Computed values

compound	symmetry	method	arithmetic mean of the Voigt and Reuss shear moduli [GPa]	Hill-averaged Young's modulus [GPa]	Voigt-Reuss-Hill Poisson ratio ν_VRH	longitudinal sound speed in the polycrystalline material [km/s]	v_t (polycrystal) [km/s]	Θ_D (elastic) [K]
Pt5Ag3	Cmmm	PET-OMat-S (machine-learned potential)	45.09	124.3	0.379	3.731	1.649	218.7